crystal & space group & method & theoretical min. direct gap [eV] & experiment \\
\hline
CdO & R3m, No. 160 & DFT-HSE06 & 1.067 & CdO (Fm-3m): smallest direct gap = 2.29 eV (polycrystal, Burstein-shifted, degenerate n-type, 0.9-1.6e20 electrons per cm3, photocurrent quantum-yield spectra) \\